crystal  space group  system  theory  remark  static relative permittivity  experiment
Mg₂PI  R3m  on the lattice of Mg2AsI  PBE+D3(BJ)  doubtful  9.5  -
Tl2O  R-3m  -  r2SCAN+rVV10  -  27.0  -
lithium tin phosphide (LiSnP)  R3m  -  DFT (r2SCAN)  -  13.1  -
NaCa₂SiN₃  C2/m  -  DFT (r2SCAN)  -  15.8  -
sodium mercury iodide (Na₂HgI₄)  I-42m  -  r2SCAN+rVV10  -  7.4  -
Sr₂I₃Br  P2₁  -  r2SCAN+rVV10  -  8.8  -
ScAl5N6  R3  -  DFT (PBEsol)  -  10.0  -
PdSiSe  Pca2₁  -  r2SCAN+rVV10  -  27.5  -
scandium gallium aluminum oxide (Sc₂GaAlO₆)  R3  -  DFT (PBEsol)  -  16.4  -
LaTiAsO6  P312  -  DFT (PBE)  -  23.9  -
K₈TeSe₃  Pm-3m  -  DFT (PBEsol)  -  6.2  -
rock-salt NaBr  Fm-3m  +1% uniaxial strain along [001]  PBEsol+D3(BJ)  -  5.9  unstrained NaBr (NaCl structure, Fm-3m): static permittivity 5.99
hafnium nickel germanide (HfNiGe)  F-43m  -  DFT (PBEsol)  doubtful  24.0  -
lithium niobium bismuth oxide (Li₂NbBiO₆)  R-3  +1.5% biaxial strain in the (0001) plane  DFT (PBE)  -  55.3  -
YB₃O₆  Ibam  -  r2SCAN+rVV10  -  8.1  -
2H-WSe₂  -  -2.4% uniaxial strain along [0001]  PBE+D3(BJ)  -  13.9  unstrained WSe2 (P63/mmc): static permittivity 9 (along c)
NaAgIBr  R3m  -  DFT (PBEsol)  -  10.4  -
HgMg₃S₃Se  P3m1  -  DFT (PBEsol)  doubtful  9.3  -
rubidium oxide (RbO)  Immm  -  DFT (PBEsol)  -  6.1  -
CsLiPb2Te3  R3m  -  DFT (r2SCAN)  -  25.9  -
cadmium tin sulfide (CdSnS₂)  R3m  +1.5% uniaxial strain along [1-100]  PBE+D3(BJ)  doubtful  13.7  -
LiBO2  Cmc21  -  DFT (r2SCAN)  -  4.9  -
ScC₂N₃Te  Pmma  -  r2SCAN+rVV10  -  7.0  -
tetragonal BiOCl  P4/nmm  -  PBE+D3(BJ)  -  40.0  -
SiGe₃O₈  C2  -  DFT (PBEsol)  -  5.3  -
NaBePdBr5  Pm  -  r2SCAN+rVV10  -  5.6  -
wurtzite GaN  P63mc  -  DFT (PBEsol)  -  10.5  static permittivity 9 (hexagonal, 298 K)
lutetium gold scandium oxide (LuAu₂ScO₄)  P2/m  -  DFT (r2SCAN)  -  13.0  -
CdZnSSe  Pmc2₁  +2.4% uniaxial strain along [010]  DFT (PBEsol)  doubtful  10.3  -
magnesium aluminum oxide (MgAl₂O₄)  R3m  -1% biaxial strain in the (0001) plane  DFT (PBE)  -  8.7  unstrained MgAl2O4 (spinel, Fd-3m): static permittivity 8.4
mercury vanadium oxide (HgV₂O₆)  C2/m  -  DFT (r2SCAN)  -  12.9  -
TlGa₂AsSe₆  P1  -  r2SCAN+rVV10  -  16.8  -